ordered CaMgGe0.5Si0.5 [P4mm], La on the Ca site, site 1a at 0 0 0, in the growth that favours it most
functional: r²SCAN with HSE06 band edges
formation energy (charge +1, Fermi level at VBM): -0.07 eV
formation energy (charge 0, Fermi level at VBM): 0.41 eV

B1 lanthanum bismuthide
functional: r²SCAN+rVV10
theoretical density: 7.94 g/cm^3
E_coh: 4.69 eV per atom
DOS at the Fermi level: 0.078 per eV per atom

ordered ZrTiGe0.5Si0.5 [P4mm], (001) surface, top layer Zr, then Ge and, on the other side, top layer Zr, then Si
functional: r2SCAN
avg. surface energy γ_s: 1.85 J/m^2
directionally averaged mean tensile surface stress f: -1.0 N/m

Ti3IrO [Cmcm], (110) surface, 11.4 Å film
functional: EV93
remark: doubtful: the cells may differ in a second way, such as a distortion that only some of them made, so their differences needn't come from the stated change
work function: 3.07 eV

In2GeS4 [Pnma], antisite Ge on the In sublattice, site 4c at 0.12 0.25 0.64, in the growth that favours it most
functional: r²SCAN with HSE06 band edges
remark: further charges may be stable
formation energy (charge +1, Fermi level at VBM): -0.12 eV
formation energy (charge -1, Fermi level at VBM): 1.48 eV

R-3m Ti5Al2C3 (0001)/P-6m2 WC (10-11) interface
functional: r²SCAN+rVV10
work per unit area to separate the interface into two free surfaces: 4.77 J/m^2
smallest cross-interface atomic separation: 2.34 Å
Φ(Ti5Al2C3) − Φ(WC): 0.58 eV

Nb3Te2 [I4/mmm], +1.5% uniaxial strain along [110]
functional: vdW-DF2
density of states within about 0.2 eV of the Fermi energy: 0.511 states/eV per atom

C8H8B2F4 [P21/c]
functional: r²SCAN with spin–orbit coupling
SOC-induced valence-band spin splitting: 0.00 meV
linear spin-splitting coefficient for holes: 0.00 eV Å
spin-splitting energy ΔE (CB): 0.00 meV
linear spin-splitting coefficient of the conduction band: 0.00 eV Å

Cs3Mg2Cl7 [I4/mmm]
functional: r²SCAN and r²SCAN+rVV10
static relative permittivity: 6.5

Cs2AgCrI6 [Fm-3m]
functional: r²SCAN+U+rVV10
mean local plus induced spin moment per Cr atom: 3 Bohr magnetons

ScZrB4 [P6/mmm]
functional: r2SCAN
V/N: 10.2 A^3/atom

a-W50B40N10
functional: r2SCAN
remark: a learned potential made the glass
mass per unit volume: 14.2 g/cm^3